[rev-vdW-DF2] W2Mo2SeSTe6 (Cm): average distance from S to its 3 nearest neighbors = 2.441 Å, average distance from Se to its 3 nearest neighbors = 2.566 Å